Simulation summary

Within r²SCAN, TiCoGe [P-6m2, hexagonal] (remark: another spin order may be lower) is found to have a magnetic moment of 0.83 μB/formula unit.